First-principles data

HSE06 predicts that the point defect Geᵢ in post-titanite CaGe₂O₅ (remark: further charges may be stable) has a (+4/+2) defect level above the top of the valence band of 2.68 eV, a (+4/+2) defect level below the bottom of the conduction band of 2.20 eV, a (+2/0) defect level above the top of the valence band of 3.54 eV and a (+2/0) defect level below the bottom of the conduction band of 1.34 eV. r2SCAN+U predicts that CsV(SO₄)₂ (P3̄) has an in-plane (ab) electron effective mass of 4.4 m_e. r2SCAN gives Pt6Cu5Ge (Cmmm) a shear elastic modulus of 64 GPa and a Young's modulus of 174 GPa. r2SCAN+rVV10 gives C₁₅H₁₄F₂O₃S (P1̄) an EFG V_zz (S) of 7.29 ×10²¹ V/m², a S quadrupolar asymmetry parameter η_Q of 0.18, an absolute value of the nuclear quadrupole coupling constant of sulfur of 12.2 MHz and a highest nuclear quadrupole resonance frequency of sulfur of 6.15 MHz.